1. RuPbO$_3$ (Pnma), 4 GPa: DFT-PBEsol volume 12 Å³/atom
2. InBi$_2$O$_4$F (C2/m), biaxial ε$_∥$ = -0.8%, (001) plane: DFT-PBEsol volume 14 Å³/atom